Calculations on a Zr5TaC6(111) slab (space group C2/m) (sites: 1) with RPA, on RPBE's structures yield an adsorption energy of OH in the random phase approximation of -1.63 eV.

Calculations on a NiAuZn(001) slab (space group P4mm) (sites: 1) with RPA, on RPBE's structures (remark: relaxed again to a volume 8% larger than its try's) yield an adsorption energy of OH in the random phase approximation of 1.00 eV.